First-principles data

r2SCAN+U predicts that V<sub>6</sub>Ni<sub>4</sub>Bi<sub>2</sub>Ag<sub>3</sub>NaO<sub>24</sub> in P-1, #2 has a crystal density of 5.53 g/cc and an energy relative to competing phases of 22 meV atom⁻¹. r2SCAN+rVV10 with HSE06 band edges predicts that the RbCaF<sub>3</sub>(100) (Pm-3m)/Zn<sub>2</sub>SnO<sub>4</sub>(001) (Imma) [spinel (100)] heterojunction has a ΔE<sub>v</sub> (RbCaF<sub>3</sub> relative to Zn<sub>2</sub>SnO<sub>4</sub>) of -3.50 eV and a ΔE<sub>c</sub> (RbCaF<sub>3</sub> relative to Zn<sub>2</sub>SnO<sub>4</sub>) of 2.40 eV. r2SCAN+rVV10 with HSE06 band edges gives the SrMoO<sub>4</sub>(001) (I4<sub>1</sub>/a)/WO<sub>3</sub>(001) (P4/nmm) heterojunction a ΔE<sub>v</sub> (SrMoO<sub>4</sub> relative to WO<sub>3</sub>) of -0.224 eV and a ΔE<sub>c</sub> (SrMoO<sub>4</sub> relative to WO<sub>3</sub>) of 3.29 eV. r2SCAN meta-GGA gives Zr<sub>4</sub>Rb<sub>5</sub>F<sub>21</sub> in P2<sub>1</sub>, #4 a calculated energy band gap of 6.68 eV. r2SCAN meta-GGA gives Pt<sub>3</sub>NiB<sub>2</sub> in Pm, #6 a C11 of 238 GPa, a C12 of 176 GPa, a C13 of 205 GPa, a C22 of 318 GPa, a C23 of 181 GPa and a C33 of 308 GPa. r2SCAN+rVV10 predicts that C<sub>10</sub>H<sub>2</sub>F<sub>6</sub> in P2<sub>1</sub>/c, #14 has an average atomic basin volume of carbon from Bader analysis of 8.7 Å^3, an average atomic basin volume of hydrogen from Bader analysis of 5.8 Å^3 and an average atomic basin volume of fluorine from Bader analysis of 14.9 Å^3. r2SCAN meta-GGA predicts that GaNi<sub>31</sub> in I4/mmm, #139 has a bulk elastic modulus of 215 GPa. r2SCAN+rVV10 shifted to the HSE06 gap predicts that BiBrCl<sub>2</sub> in Cm, #8 has a static index of refraction (electronic only) of 2.13, a high-frequency dielectric constant of 4.52, a real refractive index (589 nm) of 2.23, a birefringence Δn at long wavelengths of 0.082, a 589 nm birefringence of 0.099 and an Abbe's number of 15.